First-principles data

At the r²SCAN+rVV10 level, WMoSe3S [P3m1, trigonal] shows a vibrational contribution to the entropy at 50 K of 12.6 J/(mol K), a vibrational contribution to the entropy at 100 K of 46.2 J/(mol K), a vibrational contribution to the entropy at 200 K of 114.0 J/(mol K), a vibrational contribution to the entropy at 298 K of 165.0 J/(mol K), a vibrational contribution to the entropy at 600 K of 264.0 J/(mol K) and a vibrational contribution to the entropy at 1000 K of 339.0 J/(mol K). According to r2SCAN, petzite (Ag3AuTe2) has a vibrational contribution to the entropy at 50 K of 86.4 J/(mol K), a vibrational contribution to the entropy at 100 K of 168.6 J/(mol K), a vibrational contribution to the entropy at 200 K of 265.8 J/(mol K), a vibrational contribution to the entropy at 298 K of 324.6 J/(mol K), a vibrational contribution to the entropy at 600 K of 428.4 J/(mol K) and a vibrational contribution to the entropy at 1000 K of 504.6 J/(mol K). At the r²SCAN+U level, La2ZnFeO6 [R-3] shows a vibrational contribution to the entropy at 50 K of 20 J/(mol K), a vibrational contribution to the entropy at 100 K of 68 J/(mol K), a vibrational contribution to the entropy at 200 K of 165 J/(mol K), a vibrational contribution to the entropy at 298 K of 242 J/(mol K), a vibrational contribution to the entropy at 600 K of 400 J/(mol K) and a vibrational contribution to the entropy at 1000 K of 524 J/(mol K). At the r2SCAN level, Li4(BH4)(NH2)3 [I213] shows a vibrational contribution to the entropy at 50 K of 9 J/(mol K), a vibrational contribution to the entropy at 100 K of 41 J/(mol K), a vibrational contribution to the entropy at 200 K of 128 J/(mol K), a vibrational contribution to the entropy at 298 K of 209 J/(mol K), a vibrational contribution to the entropy at 600 K of 400 J/(mol K) and a vibrational contribution to the entropy at 1000 K of 572 J/(mol K).